Calculated properties

BaPdO<sub>2</sub> (Cmcm, orthorhombic) by r2SCAN → electrons per atom (filled shells, Ba 5p) 5.9, band centre from the valence band top (filled shells, Ba 5p) -12.73 eV, electrons per atom (filled shells, Pd 4d) 8.6, band centre from the valence band top (filled shells, Pd 4d) -3.31 eV, electrons per atom (filled shells, O 2p) 5.0, band centre from the valence band top (filled shells, O 2p) -3.81 eV
SnP<sub>2</sub>O<sub>6</sub>F<sub>2</sub> (P-3, trigonal), temperature: 300 K by r2SCAN+rVV10 → lattice thermal conductivity within one 100 nm grain (a) 4.5 W/(m K), lattice thermal conductivity within one 100 nm grain (b) 4.5 W/(m K), lattice thermal conductivity within one 100 nm grain (c) 0.78 W/(m K)